{"compound": "Zr2CS MAX phase", "system": "compare: mixture", "method": "RPBE against the same mixture relaxed again", "energy in RPBE above the mixture of its competing phases [meV per atom]": -59}
{"compound": "chalcopyrite CuGaTe2", "system": "compare: mixture", "method": "RPBE against the same mixture relaxed again", "energy in RPBE above the mixture of its competing phases [meV per atom]": -35}
{"compound": "Pd5Ga3", "space_group": "Pbam", "system": "compare: mixture", "method": "RPBE against the same mixture relaxed again", "energy in RPBE above the mixture of its competing phases [meV per atom]": 11}